Calculated properties

At the r2SCAN meta-GGA level, monoclinic Zr₃Ga₃Al in C2/m shows an energy above the convex hull of 15 meV/atom, an energy of cohesion of 4.85 eV/atom, a D(EF) of 0.44 per eV per atom, a bare linear specific-heat coefficient γb of 7.21 mJ/(mol K²) and a mass per unit volume of 6.51 g cm⁻³.
According to r2SCAN meta-GGA, monoclinic Ti₄Mo₂C₃S₃ in C2/c has an energy above the convex hull of 31 meV/atom, an energy of cohesion of 6.21 eV/atom, a D(EF) of 0.32 per eV per atom, a bare linear specific-heat coefficient γb of 9.0 mJ/(mol K²) and a mass per unit volume of 5.66 g cm⁻³.
According to r2SCAN+U, tetragonal Ba₃LaTi₄O₁₂ in P4/mmm has an energy above the convex hull of 2 meV/atom, a D(EF) of 0.15 per eV per atom, a bare linear specific-heat coefficient γb of 7.0 mJ/(mol K²) and a mass per unit volume of 6.14 g cm⁻³.
According to r2SCAN+rVV10, orthorhombic La₃P in Pnma has an energy above the convex hull of 31 meV/atom, an energy of cohesion of 4.94 eV/atom, a D(EF) of 0.78 per eV per atom, a bare linear specific-heat coefficient γb of 7.36 mJ/(mol K²) and a mass per unit volume of 6.35 g cm⁻³.
According to r2SCAN meta-GGA, GaMo3Se3 in P63/m has an energy above the convex hull of 115 meV/atom, an energy of cohesion of 4.35 eV/atom, a D(EF) of 0.015 per eV per atom, a bare linear specific-heat coefficient γb of 0.28 mJ/(mol K²) and a mass per unit volume of 6.59 g cm⁻³.
According to r2SCAN meta-GGA, tetragonal Sr₄LaZn₅ in P4/mmm has an energy above the convex hull of 43 meV/atom, an energy of cohesion of 2.04 eV/atom, a D(EF) of 0.67 per eV per atom, a bare linear specific-heat coefficient γb of 15.8 mJ/(mol K²) and a mass per unit volume of 4.73 g cm⁻³.
According to r2SCAN meta-GGA, hexagonal TbAgSn in P6₃mc (remark: 4f levels left out) has an energy above the convex hull of 0.0 meV/atom, a D(EF) of 0.12 per eV per atom, a bare linear specific-heat coefficient γb of 0.87 mJ/(mol K²), a mass per unit volume of 8.96 g cm⁻³ and an energy of formation including the spin-orbit interaction of -0.677 eV/atom.
According to r2SCAN meta-GGA, tetragonal Sc₂FePt in P4/mmm has an energy above the convex hull of 141 meV/atom, an energy of cohesion of 5.24 eV/atom, a D(EF) of 0.94 per eV per atom, a bare linear specific-heat coefficient γb of 8.84 mJ/(mol K²), a mass per unit volume of 8.25 g cm⁻³ and an energy of formation including the spin-orbit interaction of -0.632 eV/atom.
At the r2SCAN meta-GGA level, tetragonal TiMo₂ in I4/mmm shows an energy above the convex hull of 0.0 meV/atom, an energy of cohesion of 5.46 eV/atom, a D(EF) of 0.71 per eV per atom, a bare linear specific-heat coefficient γb of 5.01 mJ/(mol K²) and a mass per unit volume of 8.46 g cm⁻³.
According to r2SCAN meta-GGA, tetragonal Pd₅Pt₂Cu in I4/mmm has an energy above the convex hull of 27 meV/atom, an energy of cohesion of 4.51 eV/atom, a D(EF) of 1.55 per eV per atom, a bare linear specific-heat coefficient γb of 29.28 mJ/(mol K²), a mass per unit volume of 14.01 g cm⁻³ and an energy of formation including the spin-orbit interaction of -0.046 eV/atom.
At the r2SCAN meta-GGA level, rhombohedral BaAg₂Sn in R-3m shows an energy above the convex hull of 78 meV/atom, an energy of cohesion of 3.12 eV/atom, a D(EF) of 0.29 per eV per atom, a bare linear specific-heat coefficient γb of 2.68 mJ/(mol K²), a mass per unit volume of 6.85 g cm⁻³ and an energy of formation including the spin-orbit interaction of -0.359 eV/atom.
At the r2SCAN meta-GGA level, orthorhombic La₂Rh₂H₅ in Imma shows an energy above the convex hull of 27 meV/atom, an energy of cohesion of 4.01 eV/atom, a D(EF) of 0.34 per eV per atom, a bare linear specific-heat coefficient γb of 7.20 mJ/(mol K²) and a mass per unit volume of 7.58 g cm⁻³.
According to r2SCAN+U+rVV10, rhombohedral K₂LiNiBr₆ in R-3m has an energy above the convex hull of 85 meV/atom, a D(EF) of 0.28 per eV per atom, a bare linear specific-heat coefficient γb of 6.5 mJ/(mol K²) and a mass per unit volume of 3.80 g cm⁻³.
According to r2SCAN meta-GGA, Yb5Ni4Sn10 in P4/mbm has an energy above the convex hull of 0.0 meV/atom, an energy of cohesion of 3.75 eV/atom, a D(EF) of 0.74 per eV per atom, a bare linear specific-heat coefficient γb of 33.1 mJ/(mol K²), a mass per unit volume of 8.96 g cm⁻³ and an energy of formation including the spin-orbit interaction of -0.529 eV/atom.
At the r2SCAN meta-GGA level, tetragonal TaV₅Pt₂ in P-4m2 shows an energy above the convex hull of 10 meV/atom, an energy of cohesion of 5.81 eV/atom, a D(EF) of 0.89 per eV per atom, a bare linear specific-heat coefficient γb of 16.72 mJ/(mol K²), a mass per unit volume of 11.84 g cm⁻³ and an energy of formation including the spin-orbit interaction of -0.488 eV/atom.
At the r2SCAN meta-GGA level, Gd2CBr in P63/mmc shows an energy above the convex hull of 0.0 meV/atom, an energy of cohesion of 5.37 eV/atom, a D(EF) of 0.25 per eV per atom, a bare linear specific-heat coefficient γb of 2.36 mJ/(mol K²) and a mass per unit volume of 7.82 g cm⁻³.
According to r2SCAN meta-GGA, Sr2Ni4SnSb3 in P-4m2 has an energy above the convex hull of 23 meV/atom, an energy of cohesion of 3.86 eV/atom, a D(EF) of 0.54 per eV per atom, a bare linear specific-heat coefficient γb of 12.7 mJ/(mol K²), a mass per unit volume of 7.23 g cm⁻³ and an energy of formation including the spin-orbit interaction of -0.550 eV/atom.
According to r2SCAN meta-GGA, tetragonal Zr₅Zn₄Ga in P4/mmm has an energy above the convex hull of 52 meV/atom, an energy of cohesion of 4.07 eV/atom, a D(EF) of 0.49 per eV per atom, a bare linear specific-heat coefficient γb of 11.5 mJ/(mol K²) and a mass per unit volume of 7.09 g cm⁻³.
At the r2SCAN meta-GGA level, TiWN2 in P4/mmm shows an energy above the convex hull of 317 meV/atom, an energy of cohesion of 6.45 eV/atom, a D(EF) of 0.50 per eV per atom, a bare linear specific-heat coefficient γb of 4.72 mJ/(mol K²), a mass per unit volume of 11.01 g cm⁻³ and an energy of formation including the spin-orbit interaction of -0.881 eV/atom.
At the r2SCAN meta-GGA level, tetragonal Ta₅Cr₄Mn in P4/mmm shows an energy above the convex hull of 68 meV/atom, an energy of cohesion of 5.66 eV/atom, a D(EF) of 0.64 per eV per atom, a bare linear specific-heat coefficient γb of 15.2 mJ/(mol K²), a mass per unit volume of 13.2 g cm⁻³ and an energy of formation including the spin-orbit interaction of 0.025 eV/atom.
According to r2SCAN+U+rVV10, K3Cu2MnBr9 in P-3m1 has an energy above the convex hull of 45 meV/atom, a D(EF) of 0.18 per eV per atom, a bare linear specific-heat coefficient γb of 6.5 mJ/(mol K²) and a mass per unit volume of 4.15 g cm⁻³.
At the r2SCAN meta-GGA level, tetragonal Sc₃Ru₄Ga in P4/mmm shows an energy above the convex hull of 34 meV/atom, an energy of cohesion of 5.52 eV/atom, a D(EF) of 0.89 per eV per atom, a bare linear specific-heat coefficient γb of 16.80 mJ/(mol K²) and a mass per unit volume of 8.10 g cm⁻³.
At the r2SCAN meta-GGA level, Ti4Zn3Al in Pmmm shows an energy above the convex hull of 0.0 meV/atom, an energy of cohesion of 3.65 eV/atom, a D(EF) of 0.46 per eV per atom, a bare linear specific-heat coefficient γb of 8.56 mJ/(mol K²) and a mass per unit volume of 5.53 g cm⁻³.
At the r2SCAN meta-GGA level, cubic Cu₉Al₄ in P-43m shows an energy above the convex hull of 0.0 meV/atom, an energy of cohesion of 4.03 eV/atom, a D(EF) of 0.22 per eV per atom, a bare linear specific-heat coefficient γb of 6.6 mJ/(mol K²) and a mass per unit volume of 7.04 g cm⁻³. In experiments on it, the density is 6.65 g/cm³ (γ).
According to r2SCAN meta-GGA, CeP2 in P21/c has an energy above the convex hull of 1 meV/atom, an energy of cohesion of 4.79 eV/atom, a D(EF) of 0.32 per eV per atom, a bare linear specific-heat coefficient γb of 2.25 mJ/(mol K²) and a mass per unit volume of 5.13 g cm⁻³.
According to r2SCAN meta-GGA, Mg16MnAl12 in Cm has an energy above the convex hull of 27 meV/atom, an energy of cohesion of 2.56 eV/atom, a D(EF) of 0.32 per eV per atom, a bare linear specific-heat coefficient γb of 21.8 mJ/(mol K²) and a mass per unit volume of 2.27 g cm⁻³.
According to r2SCAN meta-GGA, orthorhombic Nd₂Al₃Ge₄ in Cmce has an energy above the convex hull of 55 meV/atom, a D(EF) of 0.23 per eV per atom, a bare linear specific-heat coefficient γb of 4.95 mJ/(mol K²) and a mass per unit volume of 6.04 g cm⁻³.
According to r2SCAN meta-GGA, tetragonal TiSnSe in P4/nmm has an energy above the convex hull of 287 meV/atom, an energy of cohesion of 4.06 eV/atom, a D(EF) of 0.37 per eV per atom, a bare linear specific-heat coefficient γb of 2.61 mJ/(mol K²), a mass per unit volume of 6.68 g cm⁻³ and an energy of formation including the spin-orbit interaction of -0.573 eV/atom.
According to r2SCAN meta-GGA, orthorhombic Ba₄SrPt in Cmcm has an energy above the convex hull of 35 meV/atom, an energy of cohesion of 2.96 eV/atom, a D(EF) of 0.72 per eV per atom, a bare linear specific-heat coefficient γb of 10.20 mJ/(mol K²), a mass per unit volume of 4.20 g cm⁻³ and an energy of formation including the spin-orbit interaction of -0.336 eV/atom.
At the r2SCAN+rVV10 level, Y2RhTe in R3m shows an energy above the convex hull of 105 meV/atom, an energy of cohesion of 5.39 eV/atom, a D(EF) of 0.61 per eV per atom, a bare linear specific-heat coefficient γb of 5.76 mJ/(mol K²), a mass per unit volume of 6.46 g cm⁻³ and an energy of formation including the spin-orbit interaction of -1.125 eV/atom.
At the r2SCAN meta-GGA level, hexagonal Y₃CoAl₃Sn₂ in P-62m shows an energy above the convex hull of 57 meV/atom, an energy of cohesion of 4.46 eV/atom, a D(EF) of 0.32 per eV per atom, a bare linear specific-heat coefficient γb of 6.84 mJ/(mol K²), a mass per unit volume of 5.55 g cm⁻³ and an energy of formation including the spin-orbit interaction of -0.645 eV/atom.
According to r2SCAN meta-GGA, Fe5Pt6Ge in Immm has an energy above the convex hull of 36 meV/atom, an energy of cohesion of 5.43 eV/atom, a D(EF) of 0.56 per eV per atom, a bare linear specific-heat coefficient γb of 15.7 mJ/(mol K²), a mass per unit volume of 14.95 g cm⁻³ and an energy of formation including the spin-orbit interaction of -0.308 eV/atom.